We ran GGA-PBE on monoclinic NiFeAs8 [C2/c, #15] and found that its volume of the conventional unit cell (40 atoms) is 764.8 Å³ and its volume per atom is 19.12 Å³.
We ran rMS-RPBEl on rhombohedral Rh4TaMg3 [R-3m, #166] and found that its cell volume (hexagonal axes) is 363.8 Å³ and its number of formula units Z is 3.
When triclinic Al4Cd3ZnAs4O4 [P1, #1] is calculated with HSE, the cell volume V is 292.2 Å³ and the number of formula units Z is 1.
When tetragonal MnCaLiH8 [I-4, #82] is calculated with r²SCAN, the unit cell volume (Z = 2) is 183.0 Å³.
We ran HSE on tetragonal LaB4 [P4/mbm, #127] and found that its cell volume V is 221.8 Å³, its number of formula units Z is 4 and its volume per atom is 11.09 Å³.
We ran PET-OMat-S (machine-learned potential) on trigonal Sn3Si5 [P3m1, #156] and found that its unit cell volume is 204.5 Å³ and its number of formula units Z is 1.
When orthorhombic YbRbBr3 [Pnma, #62] is calculated with r²SCAN+rVV10, the unit cell volume (20 atoms) is 679.8 Å³.
When cubic Pt3Li2B [P4332, #212] is calculated with r²SCAN, the cell volume (Z = 4) is 312.7 Å³.
When cubic Au [Im-3m, #229] is calculated with GGA-PBE, the volume of the unit cell (2 atoms) is 36.01 Å³.
We ran DFT-LDA on ilmenite-type TaLiO3 and found that its unit cell volume (hexagonal axes) is 319.6 Å³ and its number of atoms in the cell is 30.
When α-AuTi is calculated with optB86b-vdW, the unit cell volume is 66.92 Å³ and the number of formula units Z is 2.
We ran r²SCAN on Sr5CaSn3 [P3m1] and found that its unit cell volume (Z = 1) is 374.8 Å³ and its volume per atom is 41.65 Å³.
When tetragonal ULi2O4 [I4/mmm, #139] is calculated with GGA-PBEsol, the unit-cell volume is 193.9 Å³ and the number of atoms in the cell is 14.
When rock-salt VC [Fm-3m, #225] is calculated with r²SCAN, the volume of the conventional unit cell is 71.20 Å³ and the number of formula units Z is 4.
We ran GGA-PBEsol on monoclinic Pt2SnSeS2 [C2/m, #12] and found that its unit-cell volume (24 atoms) is 478.9 Å³ and its volume per atom is 19.96 Å³.
When half-Heusler ZrNiGe [F-43m] is calculated with DFT-LDA, the volume of the unit cell (Z = 4) is 191.5 Å³.
We ran r²SCAN on hexagonal LaSr2Si6 [P6/mmm, #191] and found that its unit cell volume (Z = 1) is 201.6 Å³.
When orthorhombic Pb3S2Te [Immm, #71] is calculated with r²SCAN-L, the unit cell volume is 354.8 Å³ and the number of formula units Z is 2.
When rock-salt YTe is calculated with r²SCAN, the unit cell volume (Z = 4) is 234.3 Å³ and the volume per atom is 29.29 Å³.
We ran r²SCAN on tetragonal ZrGeO4 [I41/a, #88] and found that its cell volume V is 252.1 Å³, its number of atoms in the cell is 24 and its volume per atom is 10.50 Å³.
We ran SevenNet-l3i5 (machine-learned potential) on K2NiF4-type Ba2RuO4 [I4/mmm] and found that its cell volume is 222.1 Å³ and its number of formula units Z is 2.
We ran PET-MAD-S 1.6+D3(BJ) (machine-learned potential) on rhombohedral Ca4N2HI [R-3m, #166] and found that its unit-cell volume (hexagonal axes, Z = 3) is 452.3 Å³.
When CuAu-ordered GaInP2 is calculated with GGA-PBEsol, the cell volume V is 90.58 Å³ and the number of atoms in the cell is 4.
When rhombohedral VZr3C3N [R3m, #160] is calculated with SG4, the unit cell volume (hexagonal axes) is 275.1 Å³ and the number of atoms in the cell is 24.